Calculations on Na3Si2B6 in P-3m1, trigonal with r²SCAN yield a conventional cell volume of 295.0 Å³ and a number of atoms in the cell of 22.
Calculations on SrCaHf2O6 in I-42m, tetragonal with r²SCAN yield a volume of the conventional unit cell of 263.9 Å³ and a number of atoms in the cell of 20.
Calculations on NiSnF4 in P-1 with r2SCAN+U yield a unit cell volume of 160.7 Å³ and a number of formula units Z of 2.
With MACE-MPA-0 (machine-learned potential), we obtain for LuScSi in I4/mmm, tetragonal a unit cell volume (12 atoms) of 262.9 Å³ and a volume per atom of 21.90 Å³.
With r2SCAN+rVV10, we obtain for TlCdAsS3 in C2/m, monoclinic a volume of the unit cell (Z = 4) of 593.3 Å³.
With PET-MAD-S 1.6 (machine-learned potential), we obtain for metallic lead in I4/mmm, tetragonal a cell volume of 62.66 Å³ and a number of atoms in the cell of 2.
Calculations on Ag7Tl in Fm-3m, cubic with SevenNet-0 (machine-learned potential) yield a volume of the unit cell (Z = 4) of 611.1 Å³.
With r²SCAN, we obtain for L12 Pd3Pb a unit-cell volume of 67.48 Å³, a number of formula units Z of 1 and a volume per atom of 16.87 Å³.
Calculations on NaCuHgSnSe4 in I-4, tetragonal with SevenNet-0 (machine-learned potential) yield a unit-cell volume (16 atoms) of 456.8 Å³ and a volume per atom of 28.55 Å³.
With GGA-PBEsol, we obtain for LiAg2SbCl6 in R3, rhombohedral a unit-cell volume (hexagonal axes) of 692.5 Å³ and a number of atoms in the cell of 30.
With HSE06+D3, we obtain for Bi2CuInO6 in Pbca, orthorhombic a cell volume (Z = 8) of 1062 Å³.
With r²SCAN, we obtain for MgCrN2 in P6_3/mmc, hexagonal a unit cell volume of 68.52 Å³, a number of formula units Z of 2 and a volume per atom of 8.565 Å³.
Calculations on Ag2HgGeSeTe3 in P1, triclinic with r²SCAN yield a cell volume (Z = 1) of 245.4 Å³.
With PET-OMat-S (machine-learned potential), we obtain for FeB in Pnma a cell volume V of 63.75 Å³ and a number of formula units Z of 4.
With SevenNet-0 (machine-learned potential), we obtain for UAu2Ge2 in I4/mmm, tetragonal (remark: not the ground state) a unit cell volume (Z = 2) of 201.1 Å³ and a volume per atom of 20.11 Å³.
Calculations on TiP2O6F2 in P-3, trigonal with SevenNet-l3i5+D3(BJ) (machine-learned potential) yield a conventional cell volume of 145.9 Å³, a number of formula units Z of 1 and a volume per atom of 13.26 Å³.
With SevenNet-l3i5 (machine-learned potential), we obtain for Ba2CaSe3 in P-3m1, trigonal a volume of the conventional unit cell of 201.4 Å³, a number of atoms in the cell of 6 and a volume per atom of 33.56 Å³.
Calculations on V2CAs in P63/mmc with PBE+U yield a conventional cell volume of 100.2 Å³ and a number of formula units Z of 2.
Calculations on PtRhAl2 in Fm-3m with PET-OMAD-S (machine-learned potential) yield a unit cell volume of 218.5 Å³ and a number of atoms in the cell of 16.
Calculations on Zr2S3Te in Pmn21 with LDA yield a unit cell volume (12 atoms) of 277.5 Å³.
With r²SCAN, we obtain for potassium metaantimonate in Fd-3m, cubic a cell volume V of 1154 Å³, a number of formula units Z of 16 and a volume per atom of 14.43 Å³.
With GGA-PBEsol, we obtain for M-type LuTaO4 in C2/c a conventional cell volume of 282.2 Å³ and a number of formula units Z of 4.
Calculations on tetragonal BaO2 in I4/mmm with SevenNet-l3i5+D3(BJ) (machine-learned potential) yield a unit-cell volume (Z = 2) of 101.5 Å³ and a volume per atom of 16.92 Å³.
Calculations on Pt7BiSb2 in I4/mmm, tetragonal with r²SCAN yield a cell volume V (20 atoms) of 374.2 Å³ and a volume per atom of 18.71 Å³.